Simulation summary

DFT (r2SCAN) run on tetragonal PbGeP₂ [I-42d, No. 122] finished: unit-cell volume = 382.6 Å³, number of formula units Z = 4, volume per atom = 23.91 Å³
r2SCAN+rVV10 run on cubic NaBi₃Se₄ [Pm-3m, No. 221] finished: conventional cell volume (8 atoms) = 216.5 Å³